Formula, Symmetry, Functional, Result
FeLaO6RuSr, "Pc, monoclinic", r2SCAN+U, shortest Ru–O bond length 1.95 Å; shortest Fe–O bond length 1.98 Å; shortest La–O bond length 2.43 Å; shortest Sr–O bond length 2.50 Å
Tl(HF)2(AsF6), C2/m, DFT-r2SCAN, shortest H–F bond length 0.95 Å; shortest As–F bond length 1.74 Å; shortest Tl–F bond length 2.91 Å
C6H12N2O5, "C2/c, monoclinic", r2SCAN+rVV10, shortest H–N bond length 1.01 Å; shortest C–H bond length 1.09 Å; shortest C–O bond length 1.23 Å
KCu2H3P2O8F2, C2/m, r2SCAN+U, shortest H–O bond length 0.97 Å; shortest P–O bond length 1.50 Å; shortest P–F bond length 1.61 Å; shortest Cu–O bond length 1.95 Å; shortest K–O bond length 2.75 Å
AuBr6MnTl2, "P1, triclinic", r2SCAN+U+rVV10, shortest Au–Br bond length 2.42 Å; shortest Mn–Br bond length 2.47 Å; shortest Tl–Au bond length 3.10 Å
defect chalcopyrite zinc indium telluride, -, r2SCAN+rVV10, shortest Zn–Te bond length 2.66 Å; shortest In–Te bond length 2.81 Å
Ge3LaRu, "I4mm, tetragonal", DFT-r2SCAN, shortest Ru–Ge bond length 2.37 Å; shortest La–Ge bond length 3.22 Å
AgCuF4, "P21/c, monoclinic", DFT-r2SCAN, shortest Cu–F bond length 1.88 Å; shortest Ag–F bond length 2.09 Å
AlBi2Ti8, "C2/m, monoclinic", DFT-r2SCAN, distance between nearest titanium atoms 2.72 Å; shortest Ti–Al bond length 2.81 Å; shortest Ti–Bi bond length 2.90 Å
AgHf8Rh3, "P4/mmm, tetragonal", DFT-r2SCAN, shortest Hf–Rh bond length 2.82 Å; shortest Hf–Ag bond length 3.00 Å
B2GaHf2Ir5, "P4/mbm, tetragonal", DFT-r2SCAN, shortest Ir–B bond length 2.25 Å; shortest Hf–B bond length 2.60 Å; shortest Ir–Ga bond length 2.64 Å
Bi4Ca, "C2/c, monoclinic", r2SCAN+rVV10, distance between nearest bismuth atoms 3.07 Å; shortest Ca–Bi bond length 3.35 Å
PdSi64, "P-43m, cubic", DFT-r2SCAN, distance between nearest silicon atoms 2.33 Å; shortest Pd–Si bond length 2.46 Å
CHf3Pd, "Cmcm, orthorhombic", DFT-r2SCAN, shortest Hf–C bond length 2.27 Å; shortest Hf–Pd bond length 2.77 Å
Co2FeMn, "P4/mmm, tetragonal", DFT-r2SCAN, shortest Fe–Co bond length 2.44 Å; shortest Mn–Co bond length 2.50 Å
InN3Sc4, "P63/mmc, hexagonal", DFT-r2SCAN, shortest Sc–N bond length 2.17 Å; shortest Sc–In bond length 3.15 Å
CrMn4Te8, "C2/m, monoclinic", r2SCAN+rVV10, shortest Mn–Te bond length 2.71 Å; shortest Cr–Te bond length 2.75 Å
vacancy-ordered double perovskite Cs2TcCl6, Fm-3m, r2SCAN+rVV10, shortest Tc–Cl bond length 2.37 Å; shortest Cs–Cl bond length 3.60 Å
Li2NbO6Ta, "P4mm, tetragonal", DFT-r2SCAN, shortest Nb–O bond length 1.78 Å; shortest Ta–O bond length 1.81 Å; shortest Li–O bond length 2.09 Å
Cl8Li2NpSr, "P2/m, monoclinic", r2SCAN+rVV10, shortest Li–Cl bond length 2.38 Å; shortest Np–Cl bond length 2.56 Å; shortest Sr–Cl bond length 2.79 Å
HoZn, Pm-3m, DFT-r2SCAN, shortest Ho–Zn bond length 3.05 Å
dysprosium orthoaluminate (DyAlO3), "Pnma, orthorhombic", DFT-r2SCAN, shortest Al–O bond length 1.90 Å; shortest Dy–O bond length 2.25 Å
Bi3GaSe6, "Cmc21, orthorhombic", r2SCAN+rVV10, shortest Ga–Se bond length 2.37 Å; shortest Bi–Se bond length 2.86 Å
AgInPt2, "P4/mmm, tetragonal", DFT-r2SCAN, shortest Pt–Ag bond length 2.84 Å; shortest Pt–In bond length 2.84 Å
AgF4Mn, "P21/c, monoclinic", r2SCAN+U, shortest Mn–F bond length 1.84 Å; shortest Ag–F bond length 2.32 Å
Ba2F6ORu, "Cc, monoclinic", DFT-r2SCAN, shortest Ru–O bond length 1.82 Å; shortest Ru–F bond length 1.98 Å; shortest Ba–F bond length 2.61 Å
AgMg4SrZn2, "R-3m, rhombohedral", DFT-r2SCAN, shortest Mg–Ag bond length 2.65 Å; shortest Mg–Zn bond length 2.72 Å; shortest Sr–Mg bond length 3.50 Å
Cr2Ir2Ni, "C2/m, monoclinic", DFT-r2SCAN, shortest Cr–Ir bond length 2.55 Å; shortest Ni–Ir bond length 2.60 Å
Na3Np2NbN6, P-1, DFT-r2SCAN, shortest Nb–N bond length 2.04 Å; shortest Np–N bond length 2.10 Å; shortest Na–N bond length 2.52 Å
Ce3Na4PmS8, "R-3m, rhombohedral", DFT-r2SCAN, shortest Pm–S bond length 2.84 Å; shortest Ce–S bond length 2.86 Å; shortest Na–S bond length 2.96 Å
Hf4Sc3, "P63/m, hexagonal", DFT-r2SCAN, distance between nearest hafnium atoms 3.12 Å; shortest Sc–Hf bond length 3.16 Å
AgAl4Ba2Si3, "P-4m2, tetragonal", DFT-r2SCAN, shortest Al–Si bond length 2.62 Å; shortest Ag–Al bond length 2.64 Å; shortest Ba–Ag bond length 3.47 Å